Calculated properties

When the 155Gd Mössbauer spectrum of SrGd2PtO5 in P4/mbm is calculated with r2SCAN, the Gd IS (vs. SmPd3 source) is 0.54 mm/s, the signed quadrupole coupling constant (QCC) of Gd is 3.85 mm/s, the principal component of the electric field gradient at the gadolinium site is 8.74 ×10²¹ V/m² and the asymmetry parameter of the electric field gradient at Gd is 0.42. When Gd-155 Moessbauer spectrometry of C15b GdMgNi4 is calculated with r2SCAN, the Gd IS (vs. SmPd3 source) is 0.18 mm/s and the signed quadrupole coupling constant (QCC) of Gd is 0.00 mm/s.